DFT results

Calculations on MoAl4 in C2 with r²SCAN yield a cell volume V (30 atoms) of 454.8 Å³ and a volume per atom of 15.16 Å³.
With PET-OMat-S (machine-learned potential), we obtain for Co4Rh in I4/m a volume of the unit cell (10 atoms) of 116.7 Å³.
Calculations on Mg<sub>2</sub>SCl<sub>2</sub> in #166 with rev-vdW-DF2 yield a cell volume V (hexagonal axes) of 307.4 Å³ and a number of atoms in the cell of 15.
Calculations on ordered Ge<sub>0.625</sub>Sn<sub>0.375</sub> in #156 with GFN1-xTB (tight binding) yield a unit-cell volume (8 atoms) of 218.4 Å³.
Calculations on GaFe<sub>3</sub>O<sub>6</sub> in #146 with PET-OMat-S (machine-learned potential) yield a unit cell volume (hexagonal axes) of 314.1 Å³, a number of atoms in the cell of 30 and a volume per atom of 10.47 Å³.
With HSE, we obtain for gamma'-molybdenum monocarbide a cell volume of 81.84 Å³ and a number of formula units Z of 4.
Calculations on NiMoTi<sub>2</sub>Si<sub>4</sub> in #6 with PET-OMat-S (machine-learned potential) yield a cell volume V (8 atoms) of 114.5 Å³.
Calculations on AlGa<sub>2</sub>Ag<sub>3</sub>SeS<sub>5</sub> in #1 with GGA-PBEsol yield a cell volume of 512.5 Å³ and a number of formula units Z of 2.
With r²SCAN, we obtain for Ti<sub>4</sub>MnPb<sub>5</sub>O<sub>15</sub> in #75 a conventional cell volume of 319.8 Å³ and a number of formula units Z of 1.
With BLYP, we obtain for NaVSi2O6 in C2/c a unit-cell volume (40 atoms) of 452.0 Å³.
With r²SCAN, we obtain for InPt<sub>3</sub>Mg<sub>2</sub>Ca<sub>3</sub> in #38 a unit-cell volume of 392.9 Å³, a number of atoms in the cell of 18 and a volume per atom of 21.83 Å³.
With GGA-PBEsol, we obtain for Zn<sub>3</sub>SeTe<sub>2</sub> in #164 a volume of the conventional unit cell (6 atoms) of 126.8 Å³.
Calculations on CaZnCdGaAl in C2 with PET-OMat-S (machine-learned potential) yield a volume of the conventional unit cell (Z = 2) of 213.1 Å³ and a volume per atom of 21.31 Å³.
With GGA-PBE, we obtain for CrB-type YGe in #63 a unit cell volume (Z = 4) of 182.8 Å³.
With SevenNet-0 (machine-learned potential), we obtain for Y4AlN5 in I4/mmm a cell volume of 275.6 Å³ and a number of atoms in the cell of 20.
Calculations on ordered Ga<sub>0.875</sub>Al<sub>0.125</sub>As in #216 with r²SCAN+rVV10 yield a conventional cell volume of 1442 Å³ and a number of atoms in the cell of 64.